compound  space group  case  experimental value  theory  remark  surface energy γ [J/m²]
calcium magnesium silicide  P63/mmc  (0001) facet  -  r2SCAN meta-GGA  perhaps lowered by a distortion  0.8
C2 K1 La1 O6  Pmn21  (100) facet, 7.7 Å film  -  SevenNet-0 (machine-learned potential)  -  0.6
Dy1 Li1 S2  R-3m  (11-20) facet, 3.9 Å film  -  GGA-PBE  -  0.6
delta-Al3Ni2  -  (0001) facet, 14.7 Å film  -  PBE+D2  doubtful: it includes the strain energy of another functional's geometry  2.1
Cd1 Hg2  I4/mmm  (112) facet  -  r2SCAN meta-GGA  -  0.4
Au1 Be1  Pm-3m  (210) facet  -  GGA-PBE  perhaps lowered by a distortion  1.0
monoclinic zirconia  -  (001) facet, 10.4 Å film  ZrO2 (monoclinic, P21/c): mean surface energy 1.9 J/m² (surface enthalpy, derived from experimental data)  GGA-PBEsol  -  1.5
Pt2 Si3  P63/mmc  (0001) facet  -  r2SCAN meta-GGA  -  1.3